Computed values

crystal; space group; method; energy above hull [meV/atom]; cohesive energy [eV/atom]; states at Fermi level [per eV per atom]; unenhanced Sommerfeld coefficient [mJ/(mol K²)]; density [g/cm³]
MnCu12Zn3; P4/mmm; r²SCAN; 12; 3.45; 0.30; 11.2; 8.75